First-principles data

DFT (PBEsol) predicts that orthorhombic Y4Co3Zn [Pmm2, No. 25] (-1% biaxial strain parallel to (010)) has a longest Y–neighbour distance in the first coordination sphere of 3.128 Å and a strain component in the direction normal to (010) of 1.341 %.
r2SCAN+SOC predicts that trigonal Ge4Si7C [P3m1, No. 156] (+1.5% biaxial strain parallel to (0001)) has a V/N of 19.8 A^3/atom.
DFT (r2SCAN) predicts that cubic Ni4BiSb12 [Im-3, No. 204] has an electronic DOS at the Fermi energy of 0.58 per eV per atom.
DFT (r2SCAN) predicts that hexagonal Y5Si3C [P63/mcm, No. 193] has a plasma energy ħω_p of 1.95 eV, a Fermi velocity vF (rms) of 2.13 ×10⁵ m/s, a ρλ of 30.4 ×10⁻¹⁶ Ω m², a ħω_p,min of 1.16 eV, a maximum plasma frequency of 2.94 eV and a resistivity–mean free path product along the best axis of 14.7 ×10⁻¹⁶ Ω m².
DFT (r2SCAN) predicts that TiWTc [Cmcm] has a lightness in the CIE L*a*b* color space of 80, a CIE 1976 a* coordinate of 1, a CIELAB b* of 0.00 and a C* value in CIELAB color space of 1.
r2SCAN+rVV10 predicts that monoclinic BaSrPt [C2/m, No. 12] has a shear elastic modulus of 7.4 GPa, an E of 19.6 GPa, a Poisson's ratio (μ) of 0.32, a density of 5.63 g/cc, a K of 17.6 GPa and a universal anisotropy index (5G_V/GR + KV/KR − 6) of 3.2.
hybrid DFT (HSE06) predicts that orthorhombic NaBaP3O9 [P212121, No. 19] has a formation enthalpy of -2.54 eV atom⁻¹.
DFT (r2SCAN) predicts that monoclinic SrIn2Sn3 [C2/c, No. 15] has an absorption cross section per particle volume (C_abs/V) for a small sphere immersed in water, 400 to 700 nm of 10 μm²/μm³ and an absorption cross section per particle volume (C_abs/V) for a small sphere immersed in water, 700 to 1350 nm of 2.7 μm²/μm³.